When SrCu2Sn2 (space group C2/m) is calculated with r2SCAN, the unit cell volume is 223.4 Å³ and the number of formula units Z is 2. We ran MACE-MPA-0 (machine-learned potential) on Mg4Ge2SnSiN8 (space group C2) and found that its unit cell volume is 397.0 Å³ and its number of atoms in the cell is 32.